Simulation summary

When CsRb2UF6 (R3, No. 146) is calculated with r2SCAN+U, the magnetic moment per atom is 0.30 μB per atom.

When MnAl (P4/mmm) (spins parallel) is calculated with DFT (PBEsol), the magnetic moment per atom is 1.14 μB per atom.